Calculated properties

HSE06 + SOC gives the ZnSe0.3125Te0.6875/Hg0.625Zn0.375Se interface, coherently strained to (110)-oriented Cd0.125Mg0.875Se a CBO (Hg0.625Zn0.375Se relative to ZnSe0.3125Te0.6875) of -1.547 eV, a VBO (ZnSe0.3125Te0.6875 relative to Hg0.625Zn0.375Se) of 0.233 eV, a theoretical band gap Eg of ZnSe0.3125Te0.6875 of 1.850 eV and a theoretical band gap Eg of Hg0.625Zn0.375Se of 0.536 eV.